First-principles data

DFT-r2SCAN gives RhIn₂ in I4/mcm a unit cell volume (12 atoms) of 242.8 Å³.

PET-OMat-S (machine-learned potential) predicts that ZnSc2Ni in P4/mmm has a unit cell volume of 69.05 Å³ and a number of formula units Z of 1.

DFT-r2SCAN gives Ti4Co2Al5Ga in I4/mmm a cell volume V of 345.3 Å³, a number of atoms in the cell of 24 and a volume per atom of 14.39 Å³.

DFT-PBEsol gives Rh₂PdZn₃ in P4/mmm a unit-cell volume (Z = 1) of 79.79 Å³.

CHGNet 0.3.0 (machine-learned potential) gives Al₂O₃ in R3m a unit cell volume (hexagonal axes, Z = 3) of 139.3 Å³.

DFT-PBEsol predicts that ScAg₂ in I4/mmm has a conventional cell volume of 108.0 Å³ and a number of formula units Z of 2.

SevenNet-0 (machine-learned potential) gives CaAl2ZrO6 in R32 a volume of the unit cell (hexagonal axes) of 303.3 Å³, a number of formula units Z of 3 and a volume per atom of 10.11 Å³.

DFT-PBE gives Nb4WSi5 in R-3m a cell volume (hexagonal axes, Z = 3) of 504.2 Å³.

DFT-PBEsol predicts that W₂ReO₉ in Cmmm has a volume of the conventional unit cell (24 atoms) of 358.8 Å³.

r²SCAN+rVV10 predicts that Tl₂TcF₆ in P-3m1 has a volume of the conventional unit cell of 143.1 Å³ and a number of atoms in the cell of 9.

DFT-PBEsol predicts that Zn₃HgW₂O₈ in P1 has a unit cell volume of 193.4 Å³ and a number of formula units Z of 1.

DFT-r2SCAN gives Al₇C in P2/m a unit cell volume (Z = 10) of 1222 Å³ and a volume per atom of 15.28 Å³.